GaPt8 (space group I4/mmm, #139); DFT (PBEsol); lowest optical phonon at the zone centre (negative if imaginary) 84.60 cm⁻¹